Simulation summary

Crystal; Symmetry; System; Method; Remark; Result
AgHS; Aem2; isolated sheet, 2 layers; PET-OMAD-S+D3(BJ) (machine-learned potential); -; cleavage energy 0.5 J/m2
HgSn3SbP (010) surface; P2_1/m; 7.9 Å film; GAM; -; density of states within about 0.2 eV of the Fermi level 0.379 states/eV per atom
Mn3Cr3Nb2O16; P1; -; r2SCAN+U; -; "bulk over shear modulus 1.92; longitudinal sound speed 6.86 km/s; transverse sound speed 3.80 km/s; mean sound speed 4.24 km/s; Debye temperature 565 K; minimum lattice thermal conductivity 1.6 W/(m K)"
Cs4CeY3S8; R-3m; -; r2SCAN+rVV10; -; "electrons per atom (filled shells, Cs 5p) 6.0; band centre from the valence band top (filled shells, Cs 5p) -9.88 eV; electrons per atom (filled shells, Ce 5d) 1.7; electrons per atom (filled shells, Ce 4f) 1.2; band centre from the valence band top (filled shells, Ce 4f) -0.29 eV; electrons per atom (filled shells, Y 4d) 1.7"
PaSe2S; P21/m; -; r2SCAN+rVV10; -; "electrons per atom (filled shells, Pa 6d) 2.7; electrons per atom (filled shells, Pa 5f) 1.6; band centre from the Fermi level (filled shells, Pa 5f) -2.14 eV; electrons per atom (filled shells, Se 4p) 4.1; band centre from the Fermi level (filled shells, Se 4p) -3.09 eV; electrons per atom (filled shells, S 3p) 4.3"
Pd8Al2Ge; C2/m; -; r2SCAN; -; formation energy -0.6 eV/atom
Bi4Au3O12; Im-3; -; r2SCAN; -; "shear modulus 54.4 GPa; Young's modulus 144 GPa; Poisson ratio 0.33; density 9.47 g/cm³; hydrostatic bulk modulus 139 GPa; universal anisotropy index 0.21"
Mn3Co4; I4mm; -; PBEsol; doubtful: two programs disagree under PBEsol; "density of states within about 0.2 eV of the Fermi level 1.355 states/eV per atom; energy relative to the I4/mmm structure 42.89 meV/atom"
Ca2Pd2Al3; C2/m; -; r2SCAN; -; "electrons per atom (filled shells, Pd 4d) 9.4; band centre from the Fermi level (filled shells, Pd 4d) -3.76 eV; electrons per atom (filled shells, Al 3p) 2.5; band centre from the Fermi level (filled shells, Al 3p) -2.73 eV"
LaCu3; Pmmn; -; r2SCAN; -; "nearest neighbours (Cu–Cu) 2.48 Å; nearest neighbours (La–Cu) 2.99 Å"
CoIrGa2; Fm-3m; -; r2SCAN; -; "unscreened plasma energy of free electrons 4.84 eV; lowest plasmon 19.98 eV; plasmonic quality −ε1/ε2 at 633 nm 0.10; sunlight absorbed by an opaque piece 44 %; daylight through a 10 nm film 25 %; mean interband ε2 from 800 to 2500 nm 20"
SrAs2O6; P6_3/mcm; -; r2SCAN; -; "gap slope with pressure 60.6 meV/GPa; calculated gap slope with log volume -7.09 eV; calculated least direct gap slope with log volume -8.03 eV; hydrostatic bulk modulus 117 GPa"
MgZn3O4; Pmn2_1; native Mg interstitial; r2SCAN with HSE06 band edges; further charges may be stable; "transition level above valence band (+2/+1) 2.97 eV; transition level below conduction band (+2/+1) 0.23 eV; transition level above valence band (+1/0) 3.15 eV; transition level below conduction band (+1/0) 0.06 eV"
LiPuSnCl6; P-31c; -; r2SCAN+rVV10; -; "energy above hull 62 meV/atom; cohesive energy 3.79 eV/atom; density 4.03 g/cm³; formation energy with spin-orbit coupling -1.919 eV/atom"
MgNi3Rh3P4 (20-21) surface; P-6m2; -; RPBE; -; adsorption energy of C by RPBE 2.76 eV
Pd2Ag3Au; P-3m1; -; r2SCAN; -; "interband ε2 (0.5 eV) 51; interband ε2 (0.75 eV) 30; interband ε2 (1 eV) 24; interband ε2 (1.25 eV) 22; interband ε2 (1.5 eV) 18; interband ε2 (2 eV) 15"
C6H5Cl3Se; P-1; -; r2SCAN+rVV10; -; "shear modulus 6.5 GPa; Young's modulus 16.6 GPa; Poisson ratio 0.29; density 2.16 g/cm³; hydrostatic bulk modulus 12.8 GPa; universal anisotropy index 1.1"
Mg4Pt2GeSi; P-6m2; -; r2SCAN; -; "interband ε2 (0.5 eV) 16; interband ε2 (0.75 eV) 13; interband ε2 (1 eV) 11; interband ε2 (1.25 eV) 12; interband ε2 (1.5 eV) 13; interband ε2 (2 eV) 19"
Sc6Ru5Pd; Immm; -; r2SCAN; -; "nearest neighbours (Sc–Ru) 2.74 Å; nearest neighbours (Sc–Pd) 2.81 Å"
Cs2Hg2PtBr8; C2/m; -; r2SCAN+rVV10; -; formation energy -1.0 eV/atom
Sr2Pd4In3Bi; P-4m2; -; r2SCAN; -; "field gradient Vzz (Sr) -1.09 ×10²¹ V/m²; field gradient's asymmetry (Sr) 0.04; quadrupole coupling size (Sr) 8.07 MHz; highest NQR line (Sr) 1.35 MHz; field gradient Vzz (Bi) -29.3 ×10²¹ V/m²; field gradient's asymmetry (Bi) 0.00"
RbYHf2O6; P2/m; -; r2SCAN0; -; "calculated least direct gap 6.22 eV; density 5.75 g/cm³; energy above competing phases 85 meV/atom"
B2NP; Pmn21; at 6 GPa; PBEsol; doubtful: the gap is so narrow that the bands may be crossed or inverted; calculated smallest direct gap 0.580 eV
AgMg2WO6; P1; -; r2SCAN with spin–orbit coupling; -; spin magnetisation 0.10 T